Calculated properties

formula; symmetry; theory; result
Sr in 10 nm of Ga20In16N36; -; VASP (HSE06 on PBE+U geometries); "defect level above the VBM 0.7863 eV; e⁻ capture barrier 0.156 eV; log₁₀ τ_SRH -7.98 s; log₁₀ η_IQE (J = 10 A/cm²) -0.666 %"
BeF6Fr2V; Pmc2_1; r2SCAN+U; total magnetic moment per atom 0.00 μ_B/atom
BaSr2GeBr2; P-3m1; HSE06; computed energy gap 0.87 eV
Ag2BaSb2; C2/m; r2SCAN+rVV10; E_form -0.58 eV/atom